Simulation summary

TiNi4Al5 [P4/mmm] / DFT (PBEsol) / D(E) averaged from about 0.2 eV below to about 0.2 eV above EF: 0.501 states/eV per atom / GH: 80.71 GPa / VRH-averaged elastic modulus E: 206.7 GPa / C11: 216.7 GPa / C12: 127.5 GPa / C13: 127.8 GPa
YZr2N3 [P-3m1] / DFT (PBEsol) / D(E) averaged from about 0.2 eV below to about 0.2 eV above EF: 0.266 states/eV per atom / GH: 157.1 GPa / VRH-averaged elastic modulus E: 385.5 GPa / C11: 432.9 GPa / C12: 124.5 GPa / C13: 145.2 GPa
Zr6WPt [I4/mmm] / AM05 / D(E) averaged from about 0.2 eV below to about 0.2 eV above EF: 1.094 states/eV per atom
MnP-type NiGe, ε_biax = -3% in the (001) plane / LAK / D(E) averaged from about 0.2 eV below to about 0.2 eV above EF: 0.335 states/eV per atom